Cu2GaLa2 (Cmmm) / r2SCAN / enthalpy of formation: -0.35 eV atom⁻¹
TaW7 (P4/mmm) / PBEsol / enthalpy of formation: -0.06 eV atom⁻¹
PbSb2O6-type strontium metaantimonate (P-31m) / r2SCAN / enthalpy of formation: -2.08 eV atom⁻¹
C3Hf2Ta (P-3m1) / r2SCAN / enthalpy of formation: -1.07 eV atom⁻¹
Au4CaMg2Y (P4/mmm) / r2SCAN / enthalpy of formation: -0.74 eV atom⁻¹
RhTiZn6 (Fm-3m) / r2SCAN / enthalpy of formation: -0.20 eV atom⁻¹
Ba3FSi (C2/m) / r²SCAN+rVV10 / enthalpy of formation: -1.45 eV atom⁻¹
ScZrNb3C3N2 (R3m) / r2SCAN / enthalpy of formation: -1.20 eV atom⁻¹
calcium-ferrite-type CaGa2O4 (Pnma) / r²SCAN+rVV10 / enthalpy of formation: -2.52 eV atom⁻¹
LiTlPb2Br6 (R3) / r²SCAN+rVV10 / enthalpy of formation: -1.11 eV atom⁻¹
HfCo3Zn2 (P4/mmm) / r2SCAN (remark: doubtful) / enthalpy of formation: -0.07 eV atom⁻¹
RuZn2Zr (Pmmn) / r2SCAN / enthalpy of formation: -0.35 eV atom⁻¹
Mn3NbNi2O24P6 (P1) / r²SCAN+U / enthalpy of formation: -2.30 eV atom⁻¹
In3LaY2Ga3 (Amm2) / BEEF-vdW / enthalpy of formation: -0.49 eV atom⁻¹
La2P2PdPt (P-6m2) / r2SCAN / enthalpy of formation: -1.50 eV atom⁻¹
Mn4Ni2O12Zn3 (C2/c) / r²SCAN+U / enthalpy of formation: -1.79 eV atom⁻¹